{"formula": "HfMnAs2 (hafnium manganese arsenide)", "sg": "P-3m1, No. 164", "xc": "DFT-r2SCAN", "average Bader volume per Hf atom [Å3]": 14.0, "average Bader volume per Mn atom [Å3]": 12.1, "average Bader volume per As atom [Å3]": 24.9}
{"formula": "Sr3P2S8", "sg": "R-3c, No. 167", "xc": "r2SCAN+rVV10", "average Bader volume per Sr atom [Å3]": 19.4, "average Bader volume per P atom [Å3]": 10.1, "average Bader volume per S atom [Å3]": 32.1}
{"formula": "Fr2Sr2BiSb (francium strontium bismuth antimonide)", "sg": "P4mm, No. 99", "xc": "r2SCAN+rVV10", "average Bader volume per Fr atom [Å3]": 51.8, "average Bader volume per Sr atom [Å3]": 23.7, "average Bader volume per Bi atom [Å3]": 70.9, "average Bader volume per Sb atom [Å3]": 68.9}
{"formula": "Ca-Mg-Al compound CaMgAl", "sg": "Pmmn, No. 59", "xc": "DFT-r2SCAN", "average Bader volume per Ca atom [Å3]": 16.8, "average Bader volume per Mg atom [Å3]": 9.4, "average Bader volume per Al atom [Å3]": 52.2}
{"formula": "SBr3Cl", "sg": "Pmn2_1, No. 31", "xc": "r2SCAN+rVV10", "average Bader volume per S atom [Å3]": 20.0, "average Bader volume per Br atom [Å3]": 33.5, "average Bader volume per Cl atom [Å3]": 31.1}
{"formula": "Hf-Fe-Sn compound HfFeSn", "sg": "P-62m, No. 189", "xc": "DFT-r2SCAN", "average Bader volume per Hf atom [Å3]": 15.1, "average Bader volume per Fe atom [Å3]": 16.6, "average Bader volume per Sn atom [Å3]": 21.4}
{"formula": "Sr-Mg-Rh-Ir compound Sr2Mg6RhIr", "sg": "Fm-3m, No. 225", "xc": "DFT-r2SCAN", "average Bader volume per Sr atom [Å3]": 23.9, "average Bader volume per Mg atom [Å3]": 11.8, "average Bader volume per Rh atom [Å3]": 68.9, "average Bader volume per Ir atom [Å3]": 70.7}
{"formula": "Y2Co12P7 (yttrium cobalt phosphide)", "sg": "P-6, No. 174", "xc": "DFT-r2SCAN", "average Bader volume per Y atom [Å3]": 13.0, "average Bader volume per Co atom [Å3]": 10.4, "average Bader volume per P atom [Å3]": 14.0}
{"formula": "Ba-Ca compound Ba5Ca", "sg": "C2/m, No. 12", "xc": "DFT-r2SCAN", "average Bader volume per Ba atom [Å3]": 60.6, "average Bader volume per Ca atom [Å3]": 76.8}
{"formula": "Ba3GdScS6 (barium gadolinium scandium sulfide)", "sg": "R-3c, No. 167", "xc": "r2SCAN+rVV10", "average Bader volume per Ba atom [Å3]": 26.4, "average Bader volume per Gd atom [Å3]": 17.8, "average Bader volume per Sc atom [Å3]": 9.9, "average Bader volume per S atom [Å3]": 30.8}
{"formula": "Mn-Rh-Ir compound MnRh5Ir2", "sg": "I4/mmm, No. 139", "xc": "DFT-r2SCAN", "average Bader volume per Mn atom [Å3]": 10.1, "average Bader volume per Rh atom [Å3]": 14.3, "average Bader volume per Ir atom [Å3]": 14.6}
{"formula": "K4NaCuO2Se", "sg": "P4/mmm, No. 123", "xc": "r2SCAN+rVV10", "average Bader volume per K atom [Å3]": 22.6, "average Bader volume per Na atom [Å3]": 10.6, "average Bader volume per Cu atom [Å3]": 28.6, "average Bader volume per O atom [Å3]": 18.0, "average Bader volume per Se atom [Å3]": 51.8}